Computed values

rhombohedral VNbMnMgO6 (space group R3) by r2SCAN => volume of the unit cell (hexagonal axes) 326.1 Å³, number of formula units Z 3
monoclinic MgTeO4 (space group P2/c) by HSE06 => volume of the unit cell (Z = 2) 131.9 Å³
tetragonal HfRb2I5Cl (space group I4mm) by PBE => volume of the unit cell (18 atoms) 796.3 Å³
orthorhombic SrO2H2 (space group Pnma) by PET-OMATPES (a learned potential that was trained on r²SCAN), at its own relaxed structure and not DFT's => volume of the unit cell 231.6 Å³, number of atoms in the cell 20
orthorhombic Zr2CaPbO6 (space group Cmmm) by PBEsol => volume of the unit cell (Z = 2) 269.8 Å³, volume per atom 13.49 Å³
cubic Cu6LuSe8 (space group Fm-3m) by PET-OMat-S (machine-learned potential) => volume of the unit cell (60 atoms) 1595 Å³
monoclinic Zn3Cd2MgO6 (space group Cm) by PBEsol => volume of the unit cell 316.6 Å³, number of atoms in the cell 24
rhombohedral ordered Hg0.4Zn0.6S0.8Se0.2 (space group R3m) by r2SCAN => volume of the unit cell (hexagonal axes, 30 atoms) 679.7 Å³
orthorhombic MgCu2GeS2Te2 (space group Fmm2) by r2SCAN => volume of the unit cell 748.8 Å³, number of formula units Z 4
CuAu-ordered GaP0.5As0.5 (space group P-4m2) by PBE => volume of the unit cell 88.95 Å³, number of atoms in the cell 4
Ca4Cl3FAt4 (space group I-42m) by r²SCAN+D3(BJ) => volume of the unit cell 720.9 Å³, number of formula units Z 2, volume per atom 30.04 Å³
trigonal Am2PuO6 (space group P-3m1) by r2SCAN => volume of the unit cell (Z = 1) 117.2 Å³
orthorhombic Zr5HfN3 (space group Cmmm) by r2SCAN => volume of the unit cell 576.0 Å³, number of atoms in the cell 36
orthorhombic NbTa2Ge6 (space group C222) by MACE-MPA-0 (machine-learned potential) => volume of the unit cell 292.2 Å³, number of atoms in the cell 18
beta-GaSe (space group P63/mmc) by vdW-DF3-opt2 => volume of the unit cell 199.0 Å³, number of formula units Z 4
tetragonal AlGa2P2Sb (space group I-4m2) by LDA => volume of the unit cell (Z = 2) 267.3 Å³
trigonal Sn2S2SeTe (space group P3m1) by PBE+D3(BJ) => volume of the unit cell 151.2 Å³, number of formula units Z 1
orthorhombic BiBaO2Cl (space group Cmcm) by HSE06+D3 => volume of the unit cell (Z = 4) 418.4 Å³
orthorhombic KP5 (space group Pnma) by r2SCAN => volume of the unit cell 550.6 Å³, number of formula units Z 4
lautite (CuAsS) (space group Pnma) by r2SCAN => volume of the unit cell (Z = 4) 231.3 Å³
orthorhombic PbSn2Fe3 (space group Amm2) by SevenNet-l3i5 (machine-learned potential) => volume of the unit cell (12 atoms) 228.2 Å³, volume per atom 19.02 Å³
rhombohedral In2CTe (space group R3m) by PBEsol => volume of the unit cell (hexagonal axes) 292.6 Å³, number of atoms in the cell 12
trirutile CoSb2O6 by r²SCAN+rVV10 => volume of the unit cell (18 atoms) 201.2 Å³
triclinic OsCsHBr6 (space group P-1) by r²SCAN+rVV10 => volume of the unit cell (Z = 1) 257.5 Å³
Ag2TlInI4 (space group P2/m) by r²SCAN+rVV10 => volume of the unit cell (8 atoms) 270.1 Å³
trigonal Au3CsNI (space group P3m1) by PET-OMAD-S (machine-learned potential) => volume of the unit cell (6 atoms) 190.4 Å³, volume per atom 31.73 Å³
monoclinic Ni4LaCsAs4 (space group C2/m) by rSCAN => volume of the unit cell (20 atoms) 393.0 Å³, volume per atom 19.65 Å³
orthorhombic Cu2Ta (space group Immm) by r²SCAN+SOC => volume of the unit cell 82.14 Å³, number of atoms in the cell 6
Au2ZnGeS4 (space group I-42m) by r2SCAN => volume of the unit cell (16 atoms) 338.4 Å³
tetragonal Al4NPAs2 (space group I-4) by PBE+D4 => volume of the unit cell (Z = 2) 291.6 Å³
hexagonal SnCaSr (space group P-62m) by PET-MAD-S 1.6 (machine-learned potential) => volume of the unit cell 315.8 Å³, number of formula units Z 3, volume per atom 35.08 Å³
orthorhombic Zr3Sb2O3 (space group Cmcm) by PBEsol => volume of the unit cell (Z = 4) 648.8 Å³